Calculated properties

| Crystal | Space group | Case | experiment | Theory | Result |
|---|---|---|---|---|---|
| HfNiP | P-6m2 | -1.2% biaxial strain in the (0001) plane | - | DFT (PBEsol) | minimum optical phonon frequency ω_min at the Γ point (imaginary modes negative) 137.8 cm^-1 |
| tetragonal SnO2(110) covered by 4H SiC(10-10) | - | - | - | r2SCAN+rVV10 | ideal work of separation (W_sep) 2.12 J m⁻²; smallest cross-interface atomic separation 1.52 Å; dipole-induced potential shift at the interface -1.47 eV |
| NbPt3 | I4/mmm | - | - | vdW-DF3-opt1 | density of states N(E) averaged over approximately E_F ± 0.2 eV 0.529 states/eV per atom; mean Fermi velocity ⟨v_F⟩ 4.575 10⁵ m/s |
| Y2ScPd3 | P-3m1 | - | - | DFT (r2SCAN) | EFG V_zz (Sc) -0.35 ×10²¹ V/m²; Sc quadrupolar asymmetry parameter η_Q 0.00; Sc quadrupolar coupling constant C_Q (absolute value) 1.85 MHz; highest Sc NQR frequency 0.395 MHz |
| LaV3O9 | P21/m | - | - | DFT (r2SCAN) | VB1–VB2 splitting 0.00 eV |
| h-holmium manganite | - | - | - | r2SCANh | formation energy -3.1 eV atom⁻¹ |
| Ga2Al4O9 | P-3c1 | temperature: 300 | - | DFT (r2SCAN) | κ_L along the highest-κ direction at room temperature (r2SCAN, BTE) 17.69 W m⁻¹ K⁻¹; lattice contribution to the thermal conductivity at room temperature (directional average, single isotope per element, r2SCAN + BTE) 15.75 W m⁻¹ K⁻¹; four-phonon contribution to the total scattering rate of heat-carrying phonons at room temperature (BTE, r2SCAN) 3.3 %; Λ_50 at room temperature (phonon BTE, r2SCAN) 84.1 nm; r2SCAN phonon thermal conductivity in the a direction at room temperature from Boltzmann transport theory 14.56 W m⁻¹ K⁻¹; lattice thermal conductivity along the b axis at room temperature (BTE, r2SCAN) 14.56 W m⁻¹ K⁻¹ |
| vysotskite (palladium monosulfide) | P4_2/m | - | formation enthalpy = -75 kJ/mol | r2SCAN+rVV10 | formation energy -0.5 eV atom⁻¹ |